First-principles data

1. orthorhombic ScMn$_2$B$_6$ (Immm): GGA-PBEsol (remark: other calculations of this phase find no net moment) magnetic moment 1.0 μB per formula unit
2. monoclinic Mo$_3$NbO$_8$ (P2/m): r²SCAN (remark: another spin order may be lower) magnetic moment 7.00 μB per formula unit